DFT results

FrNp2F8 [C2/m] by r²SCAN => calculated energy gap E_g in the insulating spin channel 6.19 eV
TlAg2CrCl8 [P2/m] by r2SCAN+U+rVV10 => VB1–VB2 splitting in the spin channel of the VBM 0.02 eV
Cr4AlB6 MAB phase by r²SCAN => calculated bandgap 0.0 eV
Ti3Zn5 [Cmmm] by r²SCAN => K_0 109 GPa
Li5Mn3(PO4)4 [Pm] by r2SCAN+U => magnetization 0.56 T, P(E_F) 100 %
BaVI4 [P2/m] by LDA (remark: doubtful: it includes the strain energy of another functional's geometry) => heat of formation -1.3 eV per atom
(100) NbMoGe4 surface [C2/m], 12.5 Å film by HSE03 (remark: doubtful: it includes the strain energy of another functional's geometry) => specific surface energy 1.5 J/m²
Ti2MoCo [Fm-3m] by r²SCAN => net spin moment 0.0 μB per atom